{"compound": "copper(II) tantalate", "space_group": "P42/mnm", "method": "r2SCAN+U", "net magnetic moment [μB/formula unit]": 0.00}
{"compound": "Sr2CaBiO6", "space_group": "P21/c", "method": "DFT-r2SCAN", "net magnetic moment [μB/formula unit]": 1.0}
{"compound": "thallium hexachloroplatinate", "space_group": "Fm-3m", "method": "r2SCAN+rVV10", "net magnetic moment [μB/formula unit]": 0.00}
{"compound": "Sc6MnTeSe", "space_group": "P-62m", "method": "DFT-HSE06", "remark": "another spin order may be lower", "net magnetic moment [μB/formula unit]": 0.97}
{"compound": "Cs3KHg2F9", "space_group": "P-3m1", "method": "DFT-r2SCAN", "net magnetic moment [μB/formula unit]": 1.00}
{"compound": "TiSiSe4", "space_group": "C2/m", "method": "r2SCAN+rVV10", "net magnetic moment [μB/formula unit]": 0.00}
{"compound": "Y2RuAg", "space_group": "P4/mmm", "method": "DFT-r2SCAN", "net magnetic moment [μB/formula unit]": 0.00}
{"compound": "V3Ni5Pt4", "space_group": "I-4m2", "method": "DFT-r2SCAN", "net magnetic moment [μB/formula unit]": 0.00}